First-principles data

## Ga7B3 [P21/m]
a learned potential, harmonic, at constant volume, without any electrons' part, on a structure that the potential relaxed and DFT didn't results
harmonic heat capacity at 298 K by a learned potential: 200 J/(mol K)

## Ba<sub>3</sub>Nb<sub>2</sub>S<sub>7</sub> [I4/mmm]
a learned potential, harmonic, at constant volume, without any electrons' part, on a structure that the potential relaxed and DFT didn't results
harmonic heat capacity at 298 K by a learned potential: 276 J/(mol K)

## SrMg2Zn3 [Cmmm]
a learned potential, harmonic, at constant volume, without any electrons' part, on a structure that the potential relaxed and DFT didn't results
harmonic heat capacity at 298 K by a learned potential: 143.4 J/(mol K)

## Ga<sub>8</sub>Si [P2/c]
PET-MAD, harmonic, at constant volume, on a structure that the potential relaxed and DFT didn't results
harmonic heat capacity at 298 K by a learned potential: 211.5 J/(mol K)

## Sc<sub>3</sub>Ge<sub>2</sub> [I4/mcm]
PET-OMat, harmonic, at constant volume, on a structure that the potential relaxed and DFT didn't results
harmonic heat capacity at 298 K by a learned potential: 117.5 J/(mol K)

## InAlSnO<sub>5</sub> [P2/m]
PET-MAD, harmonic, at constant volume, on a structure that the potential relaxed and DFT didn't results
harmonic heat capacity at 298 K by a learned potential: 144.8 J/(mol K)

## Hf<sub>2</sub>BTe [P6<sub>3</sub>/mmc]
a learned potential, harmonic, at constant volume, on a structure that the potential relaxed and DFT didn't results
harmonic heat capacity at 298 K by a learned potential: 86.8 J/(mol K)

## Zn<sub>3</sub>O<sub>2</sub>Se [P2<sub>1</sub>]
PET-MAD, harmonic, at constant volume, on a structure that the potential relaxed and DFT didn't results
harmonic heat capacity at 298 K by a learned potential: 127.2 J/(mol K)

## Hf<sub>4</sub>BN<sub>3</sub> [Pm-3m]
a learned potential, harmonic, at constant volume, without any electrons' part, on a structure that the potential relaxed and DFT didn't results
harmonic heat capacity at 298 K by a learned potential: 154.4 J/(mol K)

## YMoSbO7 [P2/c]
PET-MAD, harmonic, at constant volume, on a structure that the potential relaxed and DFT didn't results
harmonic heat capacity at 298 K by a learned potential: 186 J/(mol K)

## MnGeTeO6 [P-31c]
PET-OMat, harmonic, at constant volume, on a structure that the potential relaxed and DFT didn't results
harmonic heat capacity at 298 K by a learned potential: 166.5 J/(mol K)

## Ag<sub>4</sub>ZnS<sub>3</sub> [P2<sub>1</sub>]
PET-MAD, harmonic, at constant volume, on a structure that the potential relaxed and DFT didn't results
harmonic heat capacity at 298 K by a learned potential: 189.6 J/(mol K)

## Bi<sub>2</sub>Cu<sub>2</sub>O<sub>5</sub> [P4<sub>2</sub>/m]
PET-OMat, harmonic, at constant volume, on a structure that the potential relaxed and DFT didn't results
harmonic heat capacity at 298 K by a learned potential: 194.4 J/(mol K)

## La<sub>2</sub>NiTiO<sub>6</sub> [P-1]
a learned potential, harmonic, at constant volume, without any electrons' part, on a structure that the potential relaxed and DFT didn't results
harmonic heat capacity at 298 K by a learned potential: 198 J/(mol K)

## chalcopyrite AgGaSe<sub>2</sub>, element: Se
a learned potential, harmonic, at constant volume, without any electrons' part, on a structure that the potential relaxed and DFT didn't results
harmonic heat capacity at 298 K by a learned potential: 94.8 J/(mol K)

## InSiPS<sub>2</sub> [P6<sub>3</sub>mc]
PET-MAD, harmonic, at constant volume, on a structure that the potential relaxed and DFT didn't results
harmonic heat capacity at 298 K by a learned potential: 107.0 J/(mol K)

## ordered Hf<sub>1.5</sub>Ti<sub>0.5</sub>N [Amm2]
a learned potential, harmonic, at constant volume, without any electrons' part, on a structure that the potential relaxed and DFT didn't results
harmonic heat capacity at 298 K by a learned potential: 61.8 J/(mol K)

## Au<sub>2</sub>SbI [C2/m]
PET-MAD, harmonic, at constant volume, on a structure that the potential relaxed and DFT didn't results
harmonic heat capacity at 298 K by a learned potential: 98.4 J/(mol K)

## AgAu<sub>2</sub>BiO [P1]
PET-MAD, harmonic, at constant volume, on a structure that the potential relaxed and DFT didn't results
harmonic heat capacity at 298 K by a learned potential: 117.0 J/(mol K)

## BaRu<sub>2</sub>O<sub>5</sub> [R3m]
PET-OMat, harmonic, at constant volume, on a structure that the potential relaxed and DFT didn't results
harmonic heat capacity at 298 K by a learned potential: 160.0 J/(mol K)

## PdNbO<sub>4</sub> [P2<sub>1</sub>/c]
PET-OMat, harmonic, at constant volume, on a structure that the potential relaxed and DFT didn't results
harmonic heat capacity at 298 K by a learned potential: 115.8 J/(mol K)

## CrNiSi2 [C2/m]
PET-OMat, harmonic, at constant volume, on a structure that the potential relaxed and DFT didn't results
harmonic heat capacity at 298 K by a learned potential: 86.8 J/(mol K)

## FeP<sub>3</sub>N<sub>6</sub> [Ibam]
PET-OMat, harmonic, at constant volume, on a structure that the potential relaxed and DFT didn't results
harmonic heat capacity at 298 K by a learned potential: 142 J/(mol K)

## Sr<sub>3</sub>Cu<sub>2</sub>O<sub>4</sub> [Cmcm]
PET-OMat, harmonic, at constant volume, on a structure that the potential relaxed and DFT didn't results
harmonic heat capacity at 298 K by a learned potential: 200.7 J/(mol K)